At the DFT-HSE06 level, CuRuO(AsO4) [P-1] shows a size of the largest magnetic moment inside any copper atomic sphere of 0.65 Bohr magnetons, a size of the largest magnetic moment inside any ruthenium atomic sphere of 0.54 Bohr magnetons and a size of the largest magnetic moment inside any oxygen atomic sphere of 0.15 Bohr magnetons.